* zinc-blende AlP (F-43m), Be on Al's site: r2SCAN with HSE06 band edges charge-state transition level (-1/0) referenced to the VBM 0.14 eV, charge-state transition level (-1/0) under the CBM 2.15 eV
* CeCo3B2 (P6/mmm), (10-11) surface, ending in half a plane of Co over B: r²SCAN electron work function 3.60 eV
* monoclinic Zr$_{3}$O$_{3}$N$_{2}$ (No. 8), $\mathrm{S_{N}}$, at (0.09, 0, 0.18), Wyckoff 2a: HSE06 (remark: further charges may be stable) charge-state transition level (0/+1) referenced to the VBM 3.84 eV, charge-state transition level (0/+1) under the CBM 0.04 eV
* HfZr2Se6 (P-3m1), holes: r2SCAN + SOC (remark: The undoped crystal's own electrons and holes change the coefficient by 10 μV/K or more up to 10¹⁸ per cm³ at 600 K and up to 10¹⁹ at 900 K, and the second set's often at heavier doping and lower temperature too. Those values hang on the gap, and on giving electrons and holes the same relaxation time. r2SCAN usually makes a gap too narrow. HSE06 gives these bands a gap of 0.82 eV) Seebeck coefficient α for a doping density of 1e+18/cm³ at room temperature 484 uV/K, Seebeck coefficient α for a doping density of 1e+19/cm³ at room temperature 290 uV/K, Seebeck coefficient α for a doping density of 1e+20/cm³ at room temperature 126 uV/K
* monoclinic RbZn(HSeO$_{3}$)$_{2}$Cl (No. 13), $\mathrm{V_{Cl}}$: r2SCAN with HSE06 band edges number of unpaired spins in charge state +1 0.00, number of unpaired spins in charge state 0 1, number of unpaired spins in charge state -1 0.00
* wolframite-type manganese molybdate: r2SCAN+U+rVV10 ΔH$_{f}$ -2.07 eV per atom [observed: MnMoO4 (C2/m): formation enthalpy -1192 kJ/mol, or -2.059 eV/atom (298 K)]
* triclinic C$_{8}$H$_{24}$Cu$_{5}$N$_{34}$ (No. 2): r2SCAN+rVV10 G 7.2 GPa, modulus of elasticity 18.9 GPa, Poisson ratio (ν) 0.31, calculated density 2.14 g/cm³, bulk modulus B 16.2 GPa, A^U 1.8
* rhombohedral KBe$_{2}$BO$_{3}$Cl$_{2}$ (No. 155): PBEsol directionally averaged hole effective mass (harmonic mean) 1.963 m₀
* tetragonal Na$_{5}$Dy$_{4}$Si$_{4}$O$_{16}$F (No. 82), calculated at 300 K: r²SCAN lattice thermal conductivity κ$_{L}$ in the a direction 1.5 W/m-K, lattice thermal conductivity along the b axis 1.5 W/m-K, lattice thermal conductivity along the c axis 2.1 W/m-K
* tetragonal CoPd$_{9}$Zn$_{2}$ (No. 123): r²SCAN shortest Co–Pd bond length 2.72 Å, Pd–Pd nearest-neighbor distance 2.72 Å, shortest Pd–Zn bond length 2.72 Å
* tetragonal LaCoGa$_{5}$ (No. 123): PET-OMat-S (machine-learned potential) C$_{44}$ 53.28 GPa, Poisson's ratio (Hill) 0.212, longitudinal sound velocity v$_{l}$ (polycrystalline) 4.619 km s⁻¹, transverse elastic wave velocity in the polycrystal 2.792 km s⁻¹, Debye temperature from elastic constants 344.6 K
* hexagonal Fr$_{3}$BiF$_{8}$ (No. 186): r²SCAN calculated band-gap energy 1.48 eV
* cubic ThV$_{2}$Al$_{20}$ (No. 227): r²SCAN D(E$_{F}$) 0.34 per eV per atom
* CaP3 (P-1), holes: r2SCAN + SOC (remark: The undoped crystal's own electrons and holes change the coefficient by 10 μV/K or more up to 10¹⁹ per cm³ at 300 K, up to 10²⁰ at 600 K and up to 10²⁰ at 900 K, and the second set's often at heavier doping and lower temperature too. Those values, of which some even have their sign reversed, hang on the gap, and on giving electrons and holes the same relaxation time. r2SCAN usually makes a gap too narrow. HSE06 gives these bands a gap of 0.33 eV) peak τ-scaled power factor σS²/τ at room temperature 5.9 ×10¹⁰ W/(m K² s), peak τ-scaled power factor σS²/τ at 600 K 18 ×10¹⁰ W/(m K² s), peak τ-scaled power factor σS²/τ at 900 K 30 ×10¹⁰ W/(m K² s)
* Sc2WFe5B2 (P4/mbm): r²SCAN EFG V$_{zz}$ (B) -0.11 ×10²¹ V/m², asymmetry parameter of the electric field gradient at B 0.96, absolute value of the nuclear quadrupole coupling constant of boron 0.105 MHz, highest NQR transition frequency for B 0.060 MHz
* tetragonal Tl$_{3}$PbCl$_{5}$ (No. 76): r2SCAN+rVV10 B/G 3.28, speed of longitudinal sound waves 2.38 km s⁻¹, S-wave velocity V$_{S}$ 1.11 km s⁻¹, average sound speed v$_{avg}$ 1.25 km s⁻¹, Debye temperature T$_{D}$ 122 K, minimum phonon thermal conductivity 0.27 W/m-K
* hexagonal Zr$_{3}$RuAl$_{3}$Si$_{2}$ (No. 189): r²SCAN G 81.6 GPa, modulus of elasticity 206 GPa, Poisson ratio (ν) 0.26, calculated density 5.58 g/cm³, bulk modulus B 144 GPa
* orthorhombic BaSrZr$_{2}$O$_{6}$ (No. 38), (100) biaxial strain, ε = -1%: PBEsol longest Ba–X distance (X = first-shell neighbor) 3.001 Å, out-of-plane strain ε$_{⊥}$ for the (100) orientation 0.509 %
* TlMnAlF6 (Imma): r2SCAN+U EFG V$_{zz}$ (Al) 1.29 ×10²¹ V/m², asymmetry parameter of the electric field gradient at Al 0.01, absolute value of the nuclear quadrupole coupling constant of aluminum 4.57 MHz, highest NQR transition frequency for Al 1.37 MHz
* monoclinic MnNiSb$_{6}$ (No. 12): r²SCAN unsigned on-site spin magnetic moment (Mn, w/ SOC) 3.49 Bohr magnetons
* tetragonal Cs$_{2}$BaNp$_{2}$O$_{7}$ (No. 139): r2SCAN+U V/N 19.1 Å3/atom
* orthorhombic SrCaSn (No. 62): HSE06 calculated band-gap energy 0.64 eV
* monoclinic BaAlTaO$_{5}$ (No. 15): r²SCAN E(VB) − E(VB−1) 0.07 eV
* K2YF5 (Pnma), at 300 K: r²SCAN wavenumber below which modes carry 50% of the heat in a polycrystal with 100 nm grains 53 cm-1, wavenumber below which modes carry 90% of the heat in a polycrystal with 100 nm grains 232 cm-1
* ordered Ba0.5Sr0.5PO3 (#8): r²SCAN calculated density 4.082 g/cm³, mean nearest-neighbor separation 1.760 Å, length of lattice vector a 10.13 Å, length of lattice vector b 5.275 Å, c-axis lattice parameter 6.759 Å, lattice angle β of the conventional cell 120.4 °
* orthorhombic CaGa$_{2}$Te$_{4}$ (No. 66), calculated at 600 K: r2SCAN+rVV10 median group velocity of heat-carrying phonons along the direction of highest thermal conductivity 1.4 km s⁻¹, median phonon scattering time for heat-carrying modes in the direction of best heat conduction 4.7 ps
* hexagonal K$_{2}$Si$_{4}$O$_{9}$ (potassium tetrasilicate) (No. 176): HSE06 calculated E$_{g}$^dir 7.00 eV
* ZrSiSe (P4/nmm): r²SCAN maximum phonon energy 45 meV
* monoclinic K$_{2}$Mo$_{3}$O$_{10}$ (potassium trimolybdate) (No. 15): r²SCAN B/G 2.44, speed of longitudinal sound waves 3.27 km s⁻¹, S-wave velocity V$_{S}$ 1.69 km s⁻¹, average sound speed v$_{avg}$ 1.89 km s⁻¹, Debye temperature T$_{D}$ 222 K, minimum phonon thermal conductivity 0.58 W/m-K
* rhombohedral HgIn$_{2}$PaI$_{6}$ (No. 146): r2SCAN+rVV10 m(Pa) 1.04 Bohr magnetons
* tetragonal HgCdTe$_{2}$(001) [zincblende (100)]/chalcopyrite AgInTe$_{2}$(001) stack: r2SCAN+rVV10 with HSE06 band edges (remark: not checked against measurements) valence band offset ΔE$_{v}$ (positive if lower in AgInTe$_{2}$) -0.12 eV, conduction band offset ΔE$_{c}$ (positive if lower in AgInTe$_{2}$) -0.49 eV
* Li2CeYF8 (I-4): r2SCAN+U per-atom electron population of the occupied F(2p) states 5.6, VBM-referenced center of mass of the occupied F 2p partial DOS -5.64 eV